Pd₄MgTe (Amm2) by r2SCAN → permittivity at 633 nm (ε1) -3.8, permittivity at 633 nm (ε2) 21
SnCu₄Ba₂Sb₃ (P4̄m2) by r2SCAN → permittivity at 633 nm (ε1) 6.2, permittivity at 633 nm (ε2) 7.9